Simulation summary

GaPd2Tb (Pnma) by r²SCAN -> energy above the hull (EAH) 0.0 meV per atom, D(EF) 0.52 per eV per atom, unrenormalized Sommerfeld coefficient γ0 4.92 mJ/(mol K²), crystal density 10.07 g/cm³
GaZn2Sc3 (P-3m1) by r²SCAN -> energy above the hull (EAH) 0.0 meV per atom, E_coh 3.49 eV/atom, D(EF) 0.74 per eV per atom, unrenormalized Sommerfeld coefficient γ0 10.38 mJ/(mol K²), crystal density 5.01 g/cm³
Cu4CaGe2 (R-3m) by r²SCAN -> energy above the hull (EAH) 52 meV per atom, E_coh 3.87 eV/atom, D(EF) 0.27 per eV per atom, unrenormalized Sommerfeld coefficient γ0 4.48 mJ/(mol K²), crystal density 6.52 g/cm³
GaIrHfMg (F-43m) by r²SCAN -> energy above the hull (EAH) 108 meV per atom, E_coh 5.10 eV/atom, D(EF) 0.42 per eV per atom, unrenormalized Sommerfeld coefficient γ0 3.96 mJ/(mol K²), crystal density 11.56 g/cm³, formation energy per atom including spin-orbit coupling -0.584 eV/atom